C16H12CoO6 (space group P21/c) by r2SCAN+rVV10 → bulk over shear modulus 2.21, longitudinal sound speed 5.09 km/s, transverse sound speed 2.70 km/s, mean sound speed 3.02 km/s, Debye temperature 426 K, minimum lattice thermal conductivity 1.3 W/(m K)
Al₃FeZrY (space group R3m, #160) by DFT-HSE06 → density of states within about 0.2 eV of the Fermi level 0.521 states/eV per atom, spin polarisation near the Fermi level -9.60 %, largest spin moment on one atom 3.267 μB